First-principles data

compound  space group  functional  result
SmPO4 (samarium phosphate)  P2_1/c, No. 14  r2SCAN meta-GGA  volume of the unit cell (Z = 4) 285.1 Å³; volume per atom 11.88 Å³
Ag1 Cu2 P1 Se4  I-42m, No. 121  PET-MAD-S 1.6+D3(BJ) (machine-learned potential)  volume of the unit cell 341.5 Å³; number of atoms in the cell 16
Pd2GaSb  Pmn21  r2SCAN meta-GGA  volume of the unit cell 142.8 Å³; number of atoms in the cell 8
VCr2  Fd-3m  DFT-LDA  volume of the unit cell (24 atoms) 282.5 Å³
Cl6 K3 Sc1  P2_1/c, No. 14  r²SCAN+rVV10  volume of the unit cell 567.8 Å³; number of atoms in the cell 20; volume per atom 28.39 Å³
Ba3ScNp2O9  Cm  r²SCAN+U  volume of the unit cell (30 atoms) 480.3 Å³
TaWMo2  F-43m  DFT (PBEsol)  volume of the unit cell 254.4 Å³; number of formula units Z 4; volume per atom 15.90 Å³
Cl8 Tl1 V2  C2/m, No. 12  r2SCAN meta-GGA  volume of the unit cell 683.1 Å³; number of formula units Z 2
Ni5 Pt3  I-4m2, No. 119  PET-OMat-S (machine-learned potential)  volume of the unit cell (Z = 2) 203.7 Å³; volume per atom 12.73 Å³
kesterite-type CZTS  -  DFT (PBE)  volume of the unit cell 327.2 Å³; number of formula units Z 2
La3 Si2  P4/mbm, No. 127  RPBE  volume of the unit cell 287.3 Å³; number of atoms in the cell 10
LaRuF7  P21  r²SCAN+rVV10  volume of the unit cell (18 atoms) 280.1 Å³
perovskite strontium ferrate(IV)  -  DFT (PBEsol)  volume of the unit cell 54.66 Å³; number of atoms in the cell 5
C1 N3 Ru1 Ti3  P4mm, No. 99  PET-MAD-S 1.6 (machine-learned potential)  volume of the unit cell (8 atoms) 77.91 Å³
Pb2 Se1 Te1  R3m, No. 160  DFT (PBEsol)  volume of the unit cell (hexagonal axes) 477.7 Å³; number of atoms in the cell 12
PdNiAgIn2  P3m1  r2SCAN meta-GGA  volume of the unit cell (5 atoms) 90.37 Å³
As4 Ta5  I4/m, No. 87  r2SCAN meta-GGA  volume of the unit cell (Z = 2) 333.4 Å³; volume per atom 18.52 Å³
H3 Hg1 Ti3  Pm-3n, No. 223  r2SCAN meta-GGA  volume of the unit cell 153.2 Å³; number of formula units Z 2; volume per atom 10.94 Å³
Cl5 Li2 Ti1  P2/m, No. 10  r2SCAN meta-GGA  volume of the unit cell (16 atoms) 334.2 Å³
LaIn  I4/mmm  r2SCAN meta-GGA  volume of the unit cell (16 atoms) 487.5 Å³
B2 TiRe  -  r2SCAN meta-GGA  volume of the unit cell 29.90 Å³; number of atoms in the cell 2
Cs5RbAu2Ge8  Pm  DFT-LDA  volume of the unit cell (16 atoms) 525.0 Å³; volume per atom 32.81 Å³
La4 O8 Pt3  I4/mmm, No. 139  r2SCAN meta-GGA  volume of the unit cell (30 atoms) 448.1 Å³
Sc2O2S (scandium oxysulfide)  P-3m1, No. 164  DFT (PBEsol)  volume of the unit cell (5 atoms) 66.07 Å³
Cu3 Sn1  Immm, No. 71  SG4  volume of the unit cell 110.7 Å³; number of atoms in the cell 8; volume per atom 13.84 Å³
Mg8RhPd2  Immm  r2SCAN meta-GGA  volume of the unit cell (22 atoms) 399.5 Å³; volume per atom 18.16 Å³
Al3 Ge1 La2  Pmm2, No. 25  HISS  volume of the unit cell (6 atoms) 146.1 Å³
Au1 Cs1 Mg1 Te2  Cmme, No. 67  DFT (PBEsol)  volume of the unit cell (Z = 4) 687.7 Å³; volume per atom 34.39 Å³
LuScV2O8  I-4  r2SCAN meta-GGA  volume of the unit cell (24 atoms) 260.7 Å³
Ag16 At1 In15 S15 Se16 Zn1  P1, No. 1  HSEsol  volume of the unit cell 1638 Å³; number of formula units Z 1
CV2  P-3m1  r2SCAN meta-GGA  volume of the unit cell (Z = 1) 32.35 Å³; volume per atom 10.78 Å³
Ga4PN3  Pm-3m  r2SCAN meta-GGA  volume of the unit cell 91.38 Å³; number of formula units Z 1